Calculated properties

According to WC, Co5Cu in P-62m, #189 (remark: another spin order may be lower) has a net moment per formula unit of 8.03 μB.
At the MS1 level, CdTi2 in P63/mmc, #194 (remark: another spin order may be lower) shows a net moment per formula unit of 2.14 μB.
According to r2SCAN+U, UK3I2Cl6 in C2/m, #12 has a net moment per formula unit of 1.00 μB.
According to r²SCAN, AlFe6Ge in P4/mmm, #123 has a net moment per formula unit of 14.74 μB.
According to r²SCAN, MnThSb2 in P4/nmm, #129 (remark: the magnetic order is undecided) has a net moment per formula unit of 3.67 μB.
At the PBE level, Ir2RbO6 in Fd-3m, #227 shows a net moment per formula unit of 0.98 μB.
At the r2SCAN+rVV10 level, Li2Si6O13 in P-1, #2 shows a net moment per formula unit of 0.00 μB.
According to r2SCAN+rVV10, PaCuRbSe3 in Cmcm, #63 has a net moment per formula unit of 0.00 μB.